Calculated properties

Formula	Symmetry	Theory	Result
MnRhTiO6	P-31c	r2SCAN+U	conventional cell volume 176.6 Å³; number of atoms in the cell 18
Pb2LaTaO6	C2/m	MACE-MPA-0+D3(BJ) (machine-learned potential)	conventional cell volume 309.8 Å³; number of atoms in the cell 20
Ba2OSe	P4/nmm	r2SCAN+rVV10	conventional cell volume 232.6 Å³; number of formula units Z 2
CaTlO6I	P312	MACE-MPA-0 (machine-learned potential)	conventional cell volume 132.0 Å³; number of formula units Z 1
Pd2GaSn3	I-42d	r²SCAN	conventional cell volume (Z = 4) 512.9 Å³
Ti5Al3	I4/mcm	EAM (force field)	conventional cell volume (32 atoms) 580.7 Å³
strontium telluride	P6_3/mmc	optB88-vdW	conventional cell volume (Z = 2) 151.7 Å³
Cu2O	C2/m	r2SCAN+U+rVV10	conventional cell volume (72 atoms) 915.8 Å³
Ta8Nb2Au	C2/m	r²SCAN	conventional cell volume 393.6 Å³; number of atoms in the cell 22
HoPdGe	Pmmn	r²SCAN	conventional cell volume 457.7 Å³; number of atoms in the cell 24
BeZnHg3Te5	P1	SevenNet-l3i5 (machine-learned potential)	conventional cell volume 321.9 Å³; number of atoms in the cell 10
TlC2O2	C2/m	r2SCAN+rVV10	conventional cell volume 320.0 Å³; number of formula units Z 4; volume per atom 16.00 Å³